We ran DFT (r2SCAN) on Ir$_{4}$La$_{2}$LiGe$_{3}$ (P$\bar{4}$m2) and found that its optical dielectric constant (real part, 633 nm) is 9.7 and its imaginary relative permittivity (2nk) at 633 nm is 19.
We ran PET-MAD-S 1.6 (machine-learned potential) on PdCaTe (P$\bar{6}$m2) and found that its bulk modulus K is 66 GPa.
When GeC (P63/mmc) is calculated with r2SCAN+rVV10, the cell volume per atom is 16.1 A^3/atom.
When MnInCrO4 (Imma) is calculated with r2SCAN+U, the largest spin magnetic moment in an atom-centered sphere is 4.06 μB and the min E(other magnetic orders) − min E(altermagnetic orders) is -2.9 meV per magnetic atom.
When BIBO (BiB$_{3}$O$_{6}$) is calculated with Meep, on r2SCAN with the gap of HSE06, the zone efficiency of a planar lens at 365 nm is 42 %.
When ZnAu$_{6}$Ag$_{5}$ (C2/m) is calculated with DFT (r2SCAN), the optical dielectric constant (real part, 633 nm) is -15 and the imaginary relative permittivity (2nk) at 633 nm is 2.3.
We ran r2SCAN+rVV10 on Fr2NbAtBr5 (I4mm) and found that its N$_{v}$ at room temperature is 2.8e+19 per cm³, its valence-band separation E$_{v1}$ − E$_{v2}$ within the VBM spin channel is 1.52 eV and its magnitude of the VBM offset between spin channels is 1.05 eV.
When Ga$_{13}$In$_{8}$Se$_{79}$ glass (at.%) is calculated with r2SCAN+rVV10 (remark: a learned potential made the glass; this method failed its lab check; its conductivities tend to be low), the thermal conductivity (Allen-Feldman, 300 K) is 0.154 W/m-K and the thermal diffusivity (300 K) is 0.112 mm²/s.
We ran r2SCAN+U on the (110) surface of VZnO$_{3}$ (Cmcm) (terminated by Zn over 3 O, from the bulk band edges) and found that its surface ionization potential (IP) is 5.29 eV.
We ran r2SCAN+rVV10 on Ta$_{2}$OTe$_{4}$Br$_{10}$ (P$\bar{1}$) and found that its n(Ta 5d) per atom summed over filled states is 2.9, its centre of gravity of the occupied Ta 5d states with respect to the top of the valence band is -3.39 eV, its n(O 2p) per atom summed over filled states is 4.7, its centre of gravity of the occupied O 2p states with respect to the top of the valence band is -4.70 eV, its n(Te 5s) per atom summed over filled states is 1.9 and its centre of gravity of the occupied Te 5s states with respect to the top of the valence band is -10.64 eV.
When SnMgLi$_{2}$Br$_{6}$ (R3) is calculated with r2SCAN + SOC, the spin splitting ΔE$_{VB}$ is 55 meV, the SOC-induced conduction-band spin splitting is 11 meV and the SOC-induced spin-splitting parameter α (conduction band) is 0.13 eV Å.
We ran rev-vdW-DF2 on IrEuGe$_{3}$ (I4mm) and found that its formation enthalpy is -0.62 eV/atom.